Computed values

- beta-Ca2SiO4 (P21/c): G0W0@r2SCAN theoretical minimum direct gap minus fundamental gap from G0W0, excluding exciton binding 0.00 eV